DFT results

rhombohedral CaPtF$_{6}$ (R-3) by r²SCAN+rVV10 -> unit cell volume (hexagonal axes) 334.1 Å³, number of atoms in the cell 24, volume per atom 13.92 Å³
tetragonal CoNi$_{2}$Pt$_{2}$Pd (I-4m2) by PET-OMat-S (machine-learned potential) -> unit cell volume 318.9 Å³, number of atoms in the cell 24, volume per atom 13.29 Å³
Sr2SnO4 (Cmce) by r²SCAN+rVV10 -> unit cell volume (28 atoms) 412.2 Å³
monoclinic InHBr (C2/m) by GGA-PBEsol -> unit cell volume 345.2 Å³, number of formula units Z 4, volume per atom 28.77 Å³
V2Mo2C3 (C2/m) by GGA-PBEsol -> unit cell volume (Z = 2) 145.1 Å³
orthorhombic IrPTe (Pca2$_{1}$) by r²SCAN -> unit cell volume (Z = 4) 224.0 Å³
orthorhombic AlTi$_{2}$O$_{4}$N (Cmcm) by r²SCAN -> unit cell volume 347.8 Å³, number of formula units Z 4
MoN2 (Fd-3m) by r²SCAN+rVV10 -> unit cell volume (Z = 8) 609.4 Å³
monoclinic KTlZnCl$_{4}$ (P2$_{1}$/m) by r²SCAN+rVV10 -> unit cell volume (14 atoms) 385.6 Å³
monoclinic Ru$_{2}$Rh (C2/c) by GGA-PBEsol -> unit cell volume (Z = 4) 160.4 Å³
tetragonal Mn$_{5}$Te$_{4}$ (I4/m) by GGA-PBEsol -> unit cell volume 330.5 Å³, number of formula units Z 2
cubic Ag$_{4}$BrCl$_{3}$ (Pm-3m) by GFN1-xTB (tight binding) -> unit cell volume 181.0 Å³, number of formula units Z 1, volume per atom 22.62 Å³
RbAgBr2 (R-3m) by LDA -> unit cell volume (hexagonal axes) 335.7 Å³, number of atoms in the cell 12
hexagonal RuNi$_{3}$Si$_{2}$ (P-6m2) by GGA-PBEsol -> unit cell volume (6 atoms) 68.49 Å³, volume per atom 11.42 Å³
tetragonal SrCoRuAs$_{2}$ (I-4m2) by r²SCAN -> unit cell volume (Z = 2) 190.9 Å³
tetragonal Al$_{5}$P$_{2}$As$_{2}$Sb (I-4m2) by LDA -> unit cell volume 452.9 Å³, number of formula units Z 2, volume per atom 22.64 Å³